Within PBEsol, Be6Te5O (space group P31m) is found to have a mean clamped-ion dielectric constant of 8.153, a mean linear expansion coefficient α at 300 K of 8.108 ppm/°C, a thermodynamic Grüneisen parameter γ_th at 300 K of 0.986, an isobaric heat capacity C_p at T = 300 K of 241.8 J/(mol K), a standard entropy at 298.15 K of 287.5 J/(mol K) and a directionally averaged long-wavelength refractive index of 2.855.
Ag2AlInO4 (space group C2/m, #12) was studied in PBEsol (remark: doubtful: it relaxed to a cell whose proportions differ from the given one's by over 8%), where its mean clamped-ion dielectric constant equals 5.825, its mean linear expansion coefficient α at 300 K equals 6.543 ppm/°C, its thermodynamic Grüneisen parameter γ_th at 300 K equals 1.040, its isobaric heat capacity C_p at T = 300 K equals 158.80 J/(mol K), its standard entropy at 298.15 K equals 182.40 J/(mol K) and its directionally averaged long-wavelength refractive index equals 2.413.
Ca3PbF8 (space group Pm-3m, #221) was studied in PBEsol, where its mean clamped-ion dielectric constant equals 2.601, its mean linear expansion coefficient α at 300 K equals 19.75 ppm/°C, its thermodynamic Grüneisen parameter γ_th at 300 K equals 1.907, its isobaric heat capacity C_p at T = 300 K equals 278.4 J/(mol K), its standard entropy at 298.15 K equals 317.8 J/(mol K) and its directionally averaged long-wavelength refractive index equals 1.613.
Within PBEsol, GaB3N4 (space group Cm, #8) is found to have a mean clamped-ion dielectric constant of 5.055, a mean linear expansion coefficient α at 300 K of 3.175 ppm/°C, a thermodynamic Grüneisen parameter γ_th at 300 K of 1.068, an isobaric heat capacity C_p at T = 300 K of 93.52 J/(mol K), a standard entropy at 298.15 K of 56.568 J/(mol K) and a directionally averaged long-wavelength refractive index of 2.248.